DFT results

Q: What does PET-OMAD-S (machine-learned potential) give for Hg$_{2}$Ag$_{4}$Ge$_{2}$PS$_{7}$ in Imm2 (close pair)?
A: The interaction energy of the pair (negative for attraction) is 0.235 eV.

Q: What does rVV10 give for Hg$_{7}$BiO$_{8}$ (mercury bismuth oxide) in Cm (far pair)?
A: The interaction energy of the pair (negative for attraction) is -0.821 eV.

Task: estimate the HSE result for Ag4Hg2Sn2S5ClSe2 in P1 (close pair) (remark: doubtful: it includes the strain energy of another functional's geometry).
Answer: interaction energy of the pair (negative for attraction) -1.474 eV

Q: What does PET-MAD-S 1.6 (machine-learned potential) give for La$_{3}$Rh$_{18}$Ga$_{2}$Si$_{10}$ (lanthanum rhodium gallium silicide) in C2 (far pair)?
A: The interaction energy of the pair (negative for attraction) is 0.045 eV.